First-principles data

According to HISS, Gd3Pd2Rh4In3 [Imm2] has a unit cell volume of 448.1 Å³ and a number of formula units Z of 2.
According to DFT (PBE), ZrCr2N3 [Immm] has a unit cell volume (12 atoms) of 121.3 Å³ and a volume per atom of 10.11 Å³.
At the r²SCAN+U level, FeSb3(PO4)6 [R3] shows a cell volume V (hexagonal axes) of 1334 Å³ and a number of atoms in the cell of 102.
According to PBE+U, Cr7AgO12 [Im-3] has a volume of the unit cell of 416.0 Å³, a number of atoms in the cell of 40 and a volume per atom of 10.40 Å³.
According to r²SCAN+rVV10, Sr3InP3 [Pnma] has a unit cell volume (Z = 4) of 766.4 Å³.
According to DFT (PBEsol), tetragonal LaVO4 [I41/amd] has a cell volume (Z = 4) of 358.3 Å³.
According to MACE-MPA-0+D3(BJ) (machine-learned potential), La2AsN [P4/mmm] has a conventional cell volume (Z = 1) of 94.80 Å³ and a volume per atom of 23.70 Å³.
According to DFT (PBE), Ba2CaCl6 [Fm-3m] has a volume of the conventional unit cell (Z = 4) of 1026 Å³ and a volume per atom of 28.49 Å³.
According to DFT (r2SCAN), Ta4V3WSi16 [P222] has a cell volume V (Z = 1) of 329.8 Å³.
According to DFT (r2SCAN), chalcopyrite AgAlSe2 has a unit-cell volume of 393.9 Å³, a number of formula units Z of 4 and a volume per atom of 24.62 Å³.
At the DFT (PBEsol) level, IrPdZnSn [I-4m2] shows a unit cell volume (8 atoms) of 122.8 Å³.
At the DFT (r2SCAN) level, In2PSb [P-4m2] shows a volume of the conventional unit cell of 120.1 Å³, a number of formula units Z of 1 and a volume per atom of 30.03 Å³.
According to DFT (r2SCAN), Zr4CN [Imma] has a cell volume V (Z = 4) of 404.2 Å³.
At the hybrid DFT (HSE06) level, RbAg2H2F [I4/mmm] shows a unit-cell volume of 209.8 Å³ and a number of atoms in the cell of 12.
According to DFT (r2SCAN), BaAl2O4 [Ama2] has a cell volume of 415.8 Å³ and a number of formula units Z of 4.
According to r²SCAN+D4, AgAlSiTe4 [I-4] has a unit cell volume of 427.3 Å³ and a number of atoms in the cell of 14.
At the DFT (r2SCAN) level, Ba2Pb2Ti3O10 [Fmm2] shows a cell volume V of 932.3 Å³, a number of formula units Z of 4 and a volume per atom of 13.71 Å³.
According to r²SCANh, BaSe [P63/mmc] has a volume of the unit cell of 144.7 Å³, a number of formula units Z of 2 and a volume per atom of 36.18 Å³.
According to OFR2, BaZrN2 [I-42d] has a unit cell volume of 303.9 Å³, a number of atoms in the cell of 16 and a volume per atom of 19.00 Å³.
At the DFT (r2SCAN) level, MgY2Cd4 [C2/m] shows a unit cell volume of 338.7 Å³ and a number of formula units Z of 2.
At the DFT (r2SCAN) level, AcPtAl [P213] shows a unit-cell volume (Z = 4) of 308.0 Å³ and a volume per atom of 25.67 Å³.
At the vdW-DF3-opt2 level, KSi2P3 [C2/c] shows a unit cell volume of 2143 Å³ and a number of atoms in the cell of 96.
At the DFT (LDA) level, ScNi [Pm-3m] shows a volume of the conventional unit cell of 29.22 Å³ and a number of formula units Z of 1.
At the r²SCAN+rVV10 level, kesterite-type Cu2ZnSnSe4 shows a volume of the unit cell of 364.8 Å³ and a number of formula units Z of 2.
According to DFT (r2SCAN), Mg2Cd4ZnS7 [R-3m] has a cell volume (hexagonal axes, Z = 3) of 795.8 Å³.
According to CHGNet 0.3.0 (machine-learned potential), cubic SrRuO3 has a unit-cell volume of 63.20 Å³ and a number of formula units Z of 1.
According to PET-OMat-S (machine-learned potential), SrCuCl4 [I4/mcm] has a unit cell volume of 612.8 Å³ and a number of atoms in the cell of 24.
At the PET-OMAD-S+D3(BJ) (machine-learned potential) level, defect chalcopyrite ZnGa2S4 shows a unit cell volume of 273.9 Å³, a number of atoms in the cell of 14 and a volume per atom of 19.56 Å³.
According to PET-OMAD-S+D3(BJ) (machine-learned potential), InGaTeS2 [Cmc21] has a unit cell volume of 472.9 Å³ and a number of formula units Z of 4.
According to DFT (r2SCAN), La2AlCrS6 [P21/c] has a unit cell volume (20 atoms) of 412.6 Å³.
At the PET-MAD-S 1.6+D3(BJ) (machine-learned potential) level, SiGe3S8 [P1] shows a unit cell volume (12 atoms) of 289.4 Å³.
At the r²SCAN+rVV10 level, LaReB4 [Pbam] shows a unit cell volume of 270.5 Å³ and a number of atoms in the cell of 24.